DFT results

[r²SCAN with spin–orbit coupling] CrV3Hf2 (R-3m): mL(Hf) with spins along the c direction = -0.006 Bohr magnetons, mL(V) with spins along the c direction = -0.033 Bohr magnetons, mL(Cr) with spins along the c direction = -0.075 Bohr magnetons, hafnium orbital moment m_orb for S ∥ a = 0.006 Bohr magnetons, vanadium orbital moment m_orb for S ∥ a = -0.052 Bohr magnetons, chromium orbital moment m_orb for S ∥ a = -0.031 Bohr magnetons
[r²SCAN+rVV10] R-3m LiPb(11-20) on F-43m GaN(110): minimum interfacial distance = 1.94 Å, interface dipole = -0.80 eV